DFT results

r2SCAN+rVV10 predicts that a-(SiO₂)₀.₆₉₅(Al₂O₃)₀.₁₉₈(SrO)₀.₁₀₈ (remark: a learned potential made the glass; this method failed its lab check; its conductivities tend to be low) has a thermal conductivity (Allen-Feldman, 600 K) of 1.11 W/mK.

HSE06 predicts that Li₆MgBr₂Cl₆ (space group Fm3̄m) has a theoretical bandgap of 7.08 eV.

r2SCAN with hybrid band edges gives a SiGe channel with an a-Ti₀.₆Zn₀.₄O₁.₆ dielectric (remark: a learned potential made the glass; this method failed its lab check) a conduction band offset (insulator minus the semiconductor) of 0.916 eV and a valence band offset (barrier for holes from the semiconductor into the insulator) of 3.134 eV.

r2SCAN predicts that Y₄PtAg₃ intermetallic (space group Pmm2) has a hyperbolic bandwidth of 0.00 eV and an avg. Im ε_inter for λ from 800 to 2500 nm of 40.

r2SCAN+rVV10 predicts that Cs10Po4S (space group I4/m) has a formation energy per atom of -1.13 eV atom⁻¹.

r2SCAN gives Ni₆RhCu intermetallic (space group Fmmm) a closest Ni–Ni contact distance of 2.42 Å, a NN Ni–Cu separation of 2.50 Å and a NN Rh–Cu separation of 2.51 Å.

HSE06 + SOC gives positive charge carriers (holes) in scandium telluride Sc₂Te₃ (space group R3̄) a maximum S²σ/τ at 300 K of 3.6 ×10¹⁰ W/(m K² s), a maximum S²σ/τ at 600 K of 10 ×10¹⁰ W/(m K² s) and a maximum S²σ/τ at 900 K of 18 ×10¹⁰ W/(m K² s).

r2SCAN predicts that Ni2IrGe (space group P4/mmm) has a ⟨μ_spin(Ni)⟩ including induced moments of 0.44 μ_B.

r2SCAN predicts that Ti4CSb2N (space group P-3m1) has an ωp of 4.34 eV, a square root of the mean-square Fermi velocity of 4.74 ×10⁵ m/s, a resistivity–mean free path product (ρλ) of 12.9 ×10⁻¹⁶ Ω m², a lowest plasma frequency ωp of 3.23 eV, an ωp,max of 4.80 eV and a figure of merit ρλ along the optimal transport axis of 10.6 ×10⁻¹⁶ Ω m².

r2SCAN+rVV10 predicts that C₂H₃CuN₄ (space group P2₁/c) has a n(H 1s) per atom summed over filled states of 0.5 and a centroid of the occupied H 1s PDOS (E_VBM = 0) of -8.41 eV.

HSE06 gives the lithium mercury plutonium oxide LiHgPu₂O₈ (space group Cmmm) a theoretical minimum direct energy gap of 0.74 eV.

r2SCAN+rVV10 gives La4CBiSb (space group Cmcm) a total spin magnetic moment with spin-orbit coupling of 1.23 μB per formula unit.

r2SCAN+rVV10 gives the iron niobium sulfide FeNbS₅ (space group P2₁/m) a principal EFG component Vzz at the Fe site of -1.89 ×10²¹ V/m², a Fe quadrupolar asymmetry parameter ηQ of 0.87, a principal EFG component Vzz at the Nb site of 3.14 ×10²¹ V/m², a Nb quadrupolar asymmetry parameter ηQ of 0.59, an absolute value of the nuclear quadrupole coupling constant of niobium of 24.3 MHz and a highest NQR transition frequency for Nb of 3.93 MHz.

r2SCAN predicts that Ca2YBiO6 (space group R3) (at 300 K) has a cutoff frequency for 50% of the phonon heat transport in 100 nm grains of 77 1/cm and a cutoff frequency for 90% of the phonon heat transport in 100 nm grains of 189 1/cm.

r2SCAN+D3(BJ) gives CuNCO (space group P2₁/m) (-1.5% biaxial strain in the (001) plane) a theoretical bandgap of 2.92 eV.

r2SCAN predicts that Sc₂Cu₅Ga₃ intermetallic (space group R3̄m) has a magnetic moment per atom of 0.00 μB/atom.

r2SCAN predicts that ordered Hf₀.₈₇₅Zr₀.₁₂₅O₂ (space group P4̄2m) has a theoretical bandgap of 4.89 eV.

r2SCAN+rVV10 gives amorphous Sn40In28Al25Ga7 oxide (remark: a learned potential made the glass; this method failed its lab check; its conductivities tend to be low) an Allen–Feldman thermal conductivity κAF at 300 K of 0.809 W/mK and a thermal diffusivity κ/(ρc) at 300 K of 0.324 mm²/s.

r2SCAN+D3(BJ) predicts that Hf2SnPtSe8 (space group P2/m) (-2.4% uniaxial strain along [100]) has a theoretical bandgap of 0.00 eV.

r2SCAN+rVV10 predicts that the lithium thallium strontium bromide LiTl₂SrBr₅ (space group Cmc2₁) has an energy above hull (E_hull) of 25 meV per atom, a cohesive energy of 3.34 eV atom⁻¹, a mass per unit volume of 5.29 g/cm³ and an E_form (SOC) of -1.560 eV atom⁻¹.

r2SCAN + SOC predicts that conduction electrons in AsSeS (space group C2/m) (remark: The undoped crystal's own electrons and holes change the coefficient by 10 μV/K or more up to 10¹⁹ per cm³ at 600 K and up to 10²⁰ at 900 K, and the second set's often at heavier doping and lower temperature too. Those values hang on the gap, and on giving electrons and holes the same relaxation time. r2SCAN usually makes a gap too narrow. HSE06 gives these bands a gap of 0.69 eV) has a Seebeck coefficient S at T = 300 K and doping concentration 1e+18 cm⁻³ of -414 μV K⁻¹, a Seebeck coefficient S at T = 300 K and doping concentration 1e+19 cm⁻³ of -226 μV K⁻¹, a Seebeck coefficient S at T = 300 K and doping concentration 1e+20 cm⁻³ of -81 μV K⁻¹ and a Seebeck coefficient S at T = 300 K and doping concentration 1e+21 cm⁻³ of -30 μV K⁻¹.

r2SCAN predicts that LaNi₂Al₅ intermetallic (space group Immm) has a Drude plasma frequency of 4.9 eV, an RMS Fermi speed of 0.71 ×10⁶ m/s, an ω_log of 20 meV, a root-mean-square phonon energy ħω_2 weighted by electron–phonon coupling of 25 meV, a λ⟨(ħω)²⟩ of 160 meV² and a phonon energy at 50% of the integrated e-ph coupling strength λ of 22 meV.

the study of a defect (r2SCAN, against HSE06's band edges) predicts that a Ni substitutional on Cu in K₄Cu₂Te₂S (space group C2/c) has a defect formation energy for a midgap Fermi level, minimized over the allowed atomic chemical potentials of 0.85 eV.

r2SCAN+U gives RaCr(PO4)2 (space group C2/m) an atomic volume of 13.7 Å³ per atom.

r2SCAN gives ordered PdIn₀.₅Ga₀.₅ (space group P6₃/mmc) a theoretical bandgap of 0.00 eV.

r2SCAN+rVV10 gives Tl₂H₂Te (space group R3̄m) an E(VB) − E(VB−1) of 1.61 eV.

PET-OMat-S (machine-learned potential) predicts that a (101̄0)-oriented surface of phenacite-type Ge₃N₄ (13.9 Å film) has a surface energy per unit area of 1.53 J/m2.

In experiments on NiPtF6 (R-3), the saturation moment per atom is 0.136 μB (LiSbF6 type, 4.2 K, magnetization vs 1/H). r2SCAN+U predicts that the nickel platinum fluoride NiPtF₆ (space group R3̄) has a maximum atomic magnetic moment μ_max of 1.74 μ_B, a magnetization of 0.24 T and an energy advantage of parallel spin alignment over the best alternative arrangement of 1 meV per magnetic atom.

r2SCAN + SOC gives Ag₂SiTe₃ (space group Cmc2₁) (remark: The undoped crystal's own electrons and holes change the coefficient by 10 μV/K or more up to 10¹⁹ per cm³ at 900 K, and the second set's often at heavier doping and lower temperature too. Those values hang on the gap, and on giving electrons and holes the same relaxation time. r2SCAN usually makes a gap too narrow. HSE06 gives these bands a gap of 1.12 eV) an intrinsic Seebeck coefficient at 600 K of -37 μV K⁻¹ and an intrinsic Seebeck coefficient at 900 K of 33 μV K⁻¹.

HSE06 predicts that the (110) surface of Cs3InP2 (space group P-1) (ending in Cs over Cs and 2 Cs, from the bulk band edges) has a surface IP of 2.00 eV.

r2SCAN with HSE06 band edges gives a Zr substitutional on Y in yttrium aluminum fluoride YAlF₆ (space group Fm3̄m) a FWHM at 300 K of the luminescence from hole capture by a centre of charge 0 of 0.90 eV.

r2SCAN+rVV10 with HSE06 band edges predicts that ScB₂(101̄1) [P6/mmm]/BeO(112̄0) [P6₃mc] (remark: this method failed a lab check: a barrier's change between two metals on one substrate) has an n-type SBH of 4.72 eV and a p-type SBH of 4.87 eV.